Formula	Space group	System	Functional	Result
AuCu2Zn	-	slab cut parallel to the (110) plane, film thickness ca. 9 Å, Miller indices {101} in the underlying tetragonal lattice, Ag substitution at the outermost Au positions	PBEsol	mean nearest-neighbor separation 2.565 Å; geometric thickness (center to center of the outermost atoms) 6.802 Å; distance from a substituted site to the nearest host atom in the film 2.690 Å
tetragonal ScAg2Si2	I4/mmm	in the EuAg2Si2 lattice	PBEsol	mean nearest-neighbor separation 2.581 Å; ⟨d⟩ from the Sc site to its 16 NNs 3.278 Å